Calculated properties

Crystal & Space group & Case & Theory & Result \\
\hline
FeRh$_4$Si$_2$ (10$\bar{1}$1) & R$\bar{3}$m & top layer Rh, then Si, Rh and Fe & r2SCAN & local magnetic moment of the topmost Rh atoms 0.57 μ_B; local magnetic moment of the topmost Fe atoms 3.28 μ_B \\
C15 PuRh$_2$ (110) & - & top layer a half layer of PuRh, then Rh, PuRh, Rh, PuRh, Rh, PuRh and Rh & r2SCAN & local magnetic moment of the topmost Pu atoms 4.38 μ_B \\
TaFeCoGa (100) & F$\bar{4}$3m & top layer a half layer of FeCo, then TaGa & r2SCAN & local magnetic moment of the topmost Co atoms 1.51 μ_B; local magnetic moment of the topmost Fe atoms 2.90 μ_B \\
Ba2MnS3 & Pnma & (100) surface, ending in Ba over S (out of MnS), Ba, S, Mn (out of MnS) and S & r2SCAN+rVV10 & local magnetic moment of the topmost Mn atoms 4.06 μ_B \\